Compound; Symmetry; Method; Remark; Result
monoclinic Ge3Si; Cm; PET-MAD-S 1.6 (machine-learned potential); -; "unit-cell volume 530.7 Å³; number of formula units Z 6"
cubic Cs3RbS; Pm-3m; r2SCAN+rVV10; -; conventional cell volume (Z = 1) 337.8 Å³
cubic Sc4SnSb3; Pm-3m; r2SCAN+rVV10; -; unit cell volume (Z = 1) 201.6 Å³
trigonal MgIn2SnO6; P-3m1; DFT-LDA; doubtful: it relaxed to a cell whose proportions differ from the given one's by over 8%; "cell volume V 125.7 Å³; number of atoms in the cell 10; volume per atom 12.57 Å³"
tetragonal MgGeTe2; P4/mmm; GGA-PBEsol; -; volume of the unit cell (Z = 1) 102.8 Å³
orthorhombic PdNiZn2; Pmmm; r²SCAN; -; cell volume V (4 atoms) 51.06 Å³
CrMoNi10; I4/mmm; GGA-PBEsol; -; "unit cell volume 259.7 Å³; number of formula units Z 2; volume per atom 10.82 Å³"
tetragonal Zr4NiGa; I422; r2SCAN+rVV10; -; unit cell volume (Z = 2) 229.4 Å³
orthorhombic Ta2NbAl9; Fmmm; PET-OMat-S (machine-learned potential); -; "unit cell volume (48 atoms) 768.4 Å³; volume per atom 16.01 Å³"
trigonal MgRu2ZnGa2; P-3m1; GGA-PBEsol; -; "conventional cell volume (6 atoms) 84.74 Å³; volume per atom 14.12 Å³"
rhombohedral As2S3; R3c; r2SCAN+rVV10; -; unit-cell volume (hexagonal axes, 30 atoms) 772.8 Å³
triclinic C6H12O6Re2S2; P-1; DFT-LDA; -; "unit-cell volume 286.8 Å³; number of atoms in the cell 28"
orthorhombic SrZnO2; Pnma; r2SCAN+rVV10; -; cell volume (16 atoms) 217.1 Å³
hexagonal Li2AgAs; P63/mmc; r2SCAN+rVV10; -; conventional cell volume (8 atoms) 134.1 Å³
tetragonal Zr2GeAsTe2; P-4m2; r2SCAN+rVV10; -; "unit cell volume (6 atoms) 142.1 Å³; volume per atom 23.68 Å³"
monoclinic K2AgAs3Se6; P21/c; r2SCAN+rVV10; -; volume of the unit cell (Z = 4) 1336 Å³
cubic TaIrCu4; F-43m; AM05; -; "unit cell volume 295.7 Å³; number of atoms in the cell 24"
monoclinic SnReS2Se2; Cm; rVV10; -; "volume of the conventional unit cell 281.5 Å³; number of formula units Z 2; volume per atom 23.46 Å³"
monoclinic BiCu(CO3)2; P21; r2SCAN+rVV10; -; "volume of the unit cell 244.2 Å³; number of formula units Z 2"
orthorhombic Mg6ZnSn; Amm2; r2SCAN+SOC; -; "cell volume V 342.0 Å³; number of atoms in the cell 16; volume per atom 21.37 Å³"
hexagonal Pd2Cu; P63/mmc; r²SCAN; -; "volume of the unit cell 83.94 Å³; number of formula units Z 2"
tetragonal Li3MgCd2P3; I-4m2; r²SCAN; -; "unit cell volume 333.4 Å³; number of formula units Z 2"
MgZr; P4/mmm; r²SCAN; -; "conventional cell volume 44.90 Å³; number of formula units Z 1; volume per atom 22.45 Å³"
monoclinic MgZnSi2O6; C2/c; GGA-PBEsol; -; cell volume V (40 atoms) 437.8 Å³
Al2PAs; R3m; GGA-PBE; -; cell volume V (hexagonal axes, 12 atoms) 265.9 Å³
monoclinic Zr9Ga2C6; C2/m; r²SCAN; -; "volume of the conventional unit cell 546.7 Å³; number of atoms in the cell 34"
trigonal MgYAl4; P-3m1; PET-OMat-S (machine-learned potential); -; "unit-cell volume (Z = 2) 234.0 Å³; volume per atom 19.50 Å³"
rhombohedral ZrF; R-3m; r2SCAN+rVV10; -; "unit cell volume (hexagonal axes) 196.1 Å³; number of atoms in the cell 12"
Sc3InN4; P21/m; SevenNet-l3i5+D3(BJ) (machine-learned potential); -; conventional cell volume (16 atoms) 185.9 Å³
rock-salt YP; Fm-3m; PBE+SOC; -; cell volume V (Z = 4) 182.1 Å³
orthorhombic WOsSi; Pnma; r²SCAN; -; "unit-cell volume 169.6 Å³; number of formula units Z 4"
triclinic KHSeO3; P-1; MACE-MPA-0 (machine-learned potential); -; "volume of the conventional unit cell 192.4 Å³; number of atoms in the cell 12; volume per atom 16.04 Å³"